Ag2Cu2AlInGa2Se4Te4 (C2); r2SCAN; volume: 26.8 Å³ per atom
SrCuScSe2S (Cmcm); r2SCAN (remark: without LO-TO splitting); top optical phonon: 272 cm⁻¹
GeO2/Ge (001) interface; r²SCAN with dielectric-dependent hybrid r²SCAN band edges (remark: a learned potential made the glass; this method missed its lab check); hole barrier: 4.66 eV; photoemission threshold: 2.63 eV [measured: the interface of Ge with GeO2: valence band offset = 3.8 eV (Ge's edge is the higher)]
MnTeSe4 (C2/m), for T = 600 K; r²SCAN+rVV10 (remark: metallic, and in good metals electrons carry most of the heat; the lattice part leaves out scattering by electrons, so may be too high); lattice thermal conductivity within one 100 nm grain (a): 0.85 W/(m K); lattice thermal conductivity within one 100 nm grain (b): 3.2 W/(m K); lattice thermal conductivity within one 100 nm grain (c): 2.5 W/(m K)
δ-ATH; r2SCAN; energy above hull: 0.0 meV/atom; cohesive energy: 4.61 eV/atom; density: 2.77 g/cm³ [measured: Al(OH)3 (P21/c): cohesive energy = 716.42 kcal/mol (enthalpy of atomisation at 298.15 K); Al(OH)3 (phase not stated): density = 2.42 g/cm³ (298 K, monoclinic)]
MgCo2Sn4 (R-3m); r2SCAN (remark: metallic, and in good metals electrons carry most of the heat); bulk over shear modulus: 1.88; longitudinal sound speed: 4.43 km/s; transverse sound speed: 2.47 km/s; mean sound speed: 2.75 km/s; Debye temperature: 301 K; minimum lattice thermal conductivity: 0.70 W/(m K)
La2Pd5Pt5 (Pmmm); r2SCAN; electrons per atom (filled shells, La 5d): 1.9; band centre from the Fermi level (filled shells, La 5d): -3.10 eV; electrons per atom (filled shells, La 4f): 0.2; band centre from the Fermi level (filled shells, La 4f): -2.25 eV; electrons per atom (filled shells, Pd 4d): 9.2; band centre from the Fermi level (filled shells, Pd 4d): -2.89 eV
SrNiO3 (Pm-3m), Co substituting for Ni, 1 in 8; r²SCAN+rVV10 (remark: doubtful); substitution energy: -1.09 eV
SrMg6Al6Ti2O20 (R-3), neutral V_O center; r²SCAN+U; change of the net moment by a vacancy: 2 μB
AuAl (P2_1/m), +0.5% uniaxial deformation along [001]; PET-OMAD-S (machine-learned potential) (remark: doubtful: it relaxed to a cell whose proportions differ from the given one's by over 8%); energy relative to the unstrained cell: 0.063 meV/atom; uniaxial stress, positive in tension: 0.195 GPa
ordered Ba0.5Sr0.5Sn (Cmcm); r2SCAN; theoretical band gap: 0.00 eV
Sr6Si2Bi (Immm); r2SCAN; mean Bader charge (Sr): 1.15 e; mean Bader charge (Si): -1.88 e; mean Bader charge (Bi): -2.13 e
BiSc(BO3)2 (R-3), at 300 K; r2SCAN; median free path (heat carriers): 16 nm; median speed (heat carriers): 2.7 km/s; median lifetime (heat carriers): 6.3 ps
BiBrTe on PtTeS; r²SCAN+rVV10 with HSE06 band edges; electron barrier from the lower sheet into the upper: 0.550 eV
W2GeP (P4mm); LDA; volume: 14.2 Å³ per atom
NaYI4 (P2/m); r²SCAN+rVV10; hole mass (along b): 0.79 m_e; hole mass (along a): 1.4 m_e; hole mass (along c): 7.8 m_e